Computed values

According to r2SCAN+rVV10, PtFrP (space group P2₁/c, monoclinic) has an absorption of a small sphere in water (400 to 700 nm) of 18 μm²/μm³ and an absorption of a small sphere in water (700 to 1350 nm) of 5.4 μm²/μm³.